r²SCAN+rVV10 predicts that monoclinic Ag$_{3}$Br$_{2}$Cl$_{3}$ (space group Cm) has an electron effective mass along c of 0.45 m_0, an effective mass of electrons along the crystallographic a axis of 1.1 m_0 and an electron effective mass m$_{e}$* along the b direction of 14 m_0.
r²SCAN+U predicts that trigonal KCaUCl$_{6}$ (space group P$\bar{3}$1c) has an electron effective mass in the ab plane of 7.7 m_0 and an electron effective mass along c of 27 m_0.
r²SCAN+rVV10 gives triclinic HoPSeS$_{3}$ (space group P$\bar{1}$) an electron effective mass in a direction tilted 24 degrees from the a axis of 0.52 m_0, an effective electron mass at 21° to the b* axis of 0.77 m_0 and an effective electron mass at 24° to the c direction of 2.5 m_0.
r2SCAN gives tetragonal ordered Ba$_{0.75}$Ca$_{0.25}$F$_{2}$ (space group I4/mmm) an electron effective mass in the ab plane of 0.77 m_0 and an electron effective mass along c of 1.2 m_0.
r²SCAN+rVV10 gives monoclinic Cs$_{3}$PrEr$_{2}$Te$_{6}$ (space group C2/m) an electron effective mass m$_{e}$* along the b direction of 0.41 m_0, an effective mass of electrons along the crystallographic a axis of 0.42 m_0 and an out-of-plane (⊥ ab) electron effective mass m* of 0.61 m_0.
r2SCAN predicts that trigonal FrY(SeO$_{4}$)$_{2}$ (space group P$\bar{3}$) has an electron effective mass in the ab plane of 0.59 m_0 and an electron effective mass along c of 0.66 m_0.
r2SCAN gives rhombohedral Cs$_{8}$Ga$_{11}$Cl (space group R$\bar{3}$c) an electron effective mass in the ab plane of 1.7 m_0 and an electron effective mass along c of 0.62 m_0.
r²SCAN+rVV10 predicts that triclinic C$_{14}$H$_{18}$Br$_{2}$HgN$_{2}$ (space group P$\bar{1}$) has an electron effective mass in a direction tilted 4 degrees from the a axis of 1.3 m_0, a m$_{e}$* at 19° from b of 2.5 m_0 and an electron effective mass m$_{e}$* at 9° from the (001) normal of 11 m_0.
r²SCAN+rVV10 gives monoclinic Ba$_{5}$P$_{8}$ (space group C2/m) a conduction-band effective mass at 12° from [101] of 0.37 m_0, a conduction-band effective mass at 17° from [10$\bar{1}$] of 0.81 m_0 and an electron effective mass m$_{e}$* along the b direction of 0.93 m_0.
r²SCAN+U+rVV10 gives WMo2O8 (space group C2/m) an electron effective mass m$_{e}$* along the b direction of 1.5 m_0, an electron effective mass m$_{e}$* at 42° from the (001) normal of 2.6 m_0 and an electron effective mass in a direction tilted 42 degrees from the a axis of 9.9 m_0.
r²SCAN+U gives trigonal RaCoOsO$_{6}$ (space group P312) an electron effective mass in the ab plane of 4.5 m_0 and an electron effective mass along c of 6.9 m_0.
r²SCAN+rVV10 predicts that RaPa2S6 (space group P-31m) has an electron effective mass in the ab plane of 7.0 m_0 and an electron effective mass along c of 10 m_0.
r2SCAN gives Li5PaO5 (space group C2/m) an electron effective mass along c of 1.9 m_0, an electron effective mass m$_{e}$* along the b direction of 2.9 m_0 and an effective mass of electrons normal to the (100) plane of 20 m_0.
r²SCAN+rVV10 gives monoclinic Na$_{2}$Pb$_{3}$NpS$_{6}$ (space group C2/m) an effective mass of electrons along the crystallographic a axis of 4.0 m_0, an out-of-plane (⊥ ab) electron effective mass m* of 9.8 m_0 and an electron effective mass m$_{e}$* along the b direction of 16 m_0.
r2SCAN predicts that orthorhombic NaBaPaO$_{4}$ (space group Imma) has an electron effective mass m$_{e}$* along the b direction of 3.1 m_0, an effective mass of electrons along the crystallographic a axis of 3.4 m_0 and an electron effective mass along c of 6.3 m_0.
r²SCAN+U gives hexagonal YbMnO$_{3}$ (space group P6$_{3}$cm) an electron effective mass along c of 12 m_0.